Computed values

GdOF (space group R-3m), (01-12) surface, ending in OF over Gd, from the bulk band edges by HSE06 -> surface IP 7.32 eV
sodium metathioborate (NaBS₂) (space group R3̄c), (0001) face, NaBS₂ termination above NaBS₂, from the bulk band edges by HSE06 -> surface IP 5.87 eV